{"compound": "K2Cu3InS4", "space_group": "C222", "method": "DFT (PBE)", "cell volume V [Å³]": 428.8, "number of atoms in the cell": 20, "volume per atom [Å³]": 21.44}
{"compound": "orthorhombic Al6Co5Mn", "space_group": "Cmmm, orthorhombic", "method": "PET-OMat-S (machine-learned potential)", "volume of the conventional unit cell (Z = 2) [Å³]": 281.9}
{"compound": "tetragonal Ag4Fe11MnNi2Pd2", "space_group": "I4mm, tetragonal", "method": "PET-OMat-S (machine-learned potential)", "volume of the conventional unit cell [Å³]": 538.7, "number of formula units Z": 2}
{"compound": "orthorhombic K2Pb2Se2Te", "space_group": "I212121, orthorhombic", "method": "r²SCAN+rVV10", "volume of the conventional unit cell (Z = 4) [Å³]": 932.7}
{"compound": "Cu3CdSbS5", "space_group": "P63/mmc", "method": "r²SCAN+rVV10", "unit cell volume (20 atoms) [Å³]": 399.8}
{"compound": "Zr3O5", "space_group": "C2/c", "method": "DFT (r2SCAN)", "unit cell volume (32 atoms) [Å³]": 422.6}
{"compound": "rhombohedral BrF2Rb", "space_group": "R-3m, rhombohedral", "method": "SOGGA", "volume of the conventional unit cell (hexagonal axes, Z = 3) [Å³]": 322.7}
{"compound": "monoclinic Au2La3LiO6", "space_group": "C2/m, monoclinic", "method": "revPBE", "unit cell volume [Å³]": 477.4, "number of atoms in the cell": 24}